r²SCAN predicts that Ta₂FeCoIr₂Zn₂ [#115] has a cell volume (Z = 1) of 113.1 Å³.